Calculated properties

r²SCAN predicts that ZrRe47 (P-62m) has a cell volume of 713.3 Å³, a number of atoms in the cell of 48 and a volume per atom of 14.86 Å³.

PET-OMAD-S (machine-learned potential) gives SnPd2La2As (P-6m2, #187) a cell volume (6 atoms) of 140.2 Å³.

r²SCAN predicts that Al4ScCuO8 (R3m, #160) has a cell volume (hexagonal axes, Z = 3) of 409.8 Å³ and a volume per atom of 9.757 Å³.

PET-OMat-S (machine-learned potential) gives Cu4BaAs2 (R-3m, #166) a cell volume (hexagonal axes, 21 atoms) of 381.7 Å³ and a volume per atom of 18.18 Å³.

GFN1-xTB (tight binding) gives Sn2Si3CGe4 (R3m, #160) a cell volume (hexagonal axes, 30 atoms) of 656.4 Å³ and a volume per atom of 21.88 Å³.

r²SCAN gives Y2Au3Si (Pmm2) a cell volume (Z = 1) of 125.7 Å³.

DFT-LDA predicts that Cs2Na2TiTe4 (C222) has a cell volume of 675.4 Å³ and a number of atoms in the cell of 18.

GGA-PBEsol predicts that In2Te (C2/m, #12) has a cell volume (12 atoms) of 353.3 Å³.

r2SCAN+rVV10 gives Te2O2I7Br (P1, #1) a cell volume of 449.5 Å³ and a number of atoms in the cell of 12.

revPBE gives InNaTe2 (I4/mcm, #140) a cell volume (16 atoms) of 542.1 Å³.

r2SCAN+rVV10 gives BiAlO3 (P21/c) a cell volume of 574.0 Å³, a number of formula units Z of 8 and a volume per atom of 14.35 Å³.

DFT-LDA gives Mg2PH (R-3m, #166) a cell volume (hexagonal axes, 12 atoms) of 167.2 Å³.

PET-MAD-S 1.6 (machine-learned potential) gives LaY5As6 (C2/m) a cell volume (Z = 2) of 610.7 Å³ and a volume per atom of 25.45 Å³.

r²SCAN gives RuPrBa2O6 (Fm-3m, #225) a cell volume (40 atoms) of 626.0 Å³.

r²SCAN gives Pd3Ge (I4/mcm) a cell volume of 238.2 Å³ and a number of formula units Z of 4.

optB86b-vdW gives BaSb2 (P21/m, #11) a cell volume of 207.8 Å³ and a number of formula units Z of 2.

r2SCAN+U gives MoInO3 (R3c, #161) a cell volume (hexagonal axes, 30 atoms) of 374.1 Å³.

GGA-PBE gives Na2S2O6 (Pnnm, #58) a cell volume (20 atoms) of 296.8 Å³.

r²SCAN gives In2B5P3As4 (R3m, #160) a cell volume (hexagonal axes, Z = 3) of 686.6 Å³.

optB88-vdW gives cubic TiC a cell volume of 81.46 Å³ and a number of formula units Z of 4.

DFT-LDA gives Co2CeMgP2 (P-3m1, #164) a cell volume of 85.30 Å³ and a number of formula units Z of 1.

PET-OMAD-S+D3(BJ) (machine-learned potential) gives Al2GaSb3 (P3m1, #156) a cell volume of 167.8 Å³ and a number of formula units Z of 1.

GGA-PBEsol gives Au7Pd4 (P-1, #2) a cell volume of 176.4 Å³ and a number of formula units Z of 1.

r²SCAN gives Ti2ScN3 (Immm, #71) a cell volume (12 atoms) of 120.1 Å³.